Calculated properties

- LaAcCoAlO6 (space group P42/mmc), (100)-oriented surface, spin-restricted: r2SCAN surface energy per unit area 1.69 J/m²
- TiV2 (space group P63/mmc), (10-10) surface, 13.0 Å film: PET-OMAD-S (machine-learned potential) surface energy per unit area 2.14 J/m²
- Ni5As (space group C2/m), (110)-oriented surface, film thickness 8.1 Å: r2SCAN surface energy per unit area 1.72 J/m²
- α-CsSb (space group P212121), (010) surface: r2SCAN surface energy per unit area 0.16 J/m²
- Ca4Ni3C5 (space group C2/m), (010)-oriented surface, outermost layer Ca4Ni3C5, subsurface Ca4Ni3C5: r2SCAN surface energy per unit area 1.36 J/m²
- RuCuAl3 (space group I4mm), (110) surface, 8.8 Å film: PBEsol surface energy per unit area 1.42 J/m²
- ScAgGa (space group P63/mmc), (11-20)-oriented surface, film thickness 8.9 Å: r2SCAN+rVV10 surface energy per unit area 1.63 J/m²
- Bi3Ti3O11 (space group P2/c), (011) surface: r2SCAN surface energy per unit area 0.83 J/m²
- TaNiP (space group Pnma), (001)-oriented surface, outermost layer Ta, subsurface P: r2SCAN surface energy per unit area 2.27 J/m²
- ThH2S (space group Pmmn), (101)-oriented surface: r2SCAN surface energy per unit area 0.87 J/m²
- Bi8SiF6 (space group P422), (101)-oriented surface: r2SCAN surface energy per unit area 0.12 J/m²
- SrZnBiH (space group P3m1), (01-12)-oriented surface: r2SCAN (remark: perhaps lowered by a distortion) surface energy per unit area 0.69 J/m²
- Ti6CoCu5 (space group Cmm2), (010)-oriented surface, film thickness 19.4 Å: EAM (force field) surface energy per unit area 1.51 J/m²
- Sm2Co15Ga2 (space group R-3m), (01-11)-oriented surface: r2SCAN surface energy per unit area 1.98 J/m²
- BaRuO4 (space group P21/c), (001)-oriented surface, outermost layer a half-occupied layer of O, subsurface Ba: r2SCAN surface energy per unit area 0.47 J/m²
- LaPdSb2 (space group P4/nmm), (100)-oriented surface, film thickness 6.7 Å: HSEsol (remark: doubtful: it includes the strain energy of another functional's geometry) surface energy per unit area 1.03 J/m²
- ScNbRuRh (space group F-43m), (110)-oriented surface, film thickness 11.2 Å: r2SCAN-L (remark: doubtful: it includes the strain energy of another functional's geometry) surface energy per unit area 1.67 J/m²
- HfTa4Ir5 (space group P4/mmm), (110) surface, 8.1 Å film: PET-OMat-S (machine-learned potential) surface energy per unit area 2.46 J/m²
- Y3NiGa3Sn2 (space group P-62m), (10-10)-oriented surface, film thickness 6.2 Å: PBEsol surface energy per unit area 0.97 J/m²
- Y2Ir2Ge (space group Immm), (103) surface: r2SCAN surface energy per unit area 1.39 J/m²
- In2SiO5 (space group Pnnm), (110)-oriented surface: r2SCAN surface energy per unit area 0.80 J/m²
- TiAl2 (space group I41/amd), (118) surface: r2SCAN surface energy per unit area 1.76 J/m²
- SrCa3Zr16C12N8 (space group R-3m), (0001)-oriented surface: r2SCAN surface energy per unit area 1.51 J/m²
- RbAc5P4Te2 (space group P-3m1), (01-14)-oriented surface: r2SCAN surface energy per unit area 0.48 J/m²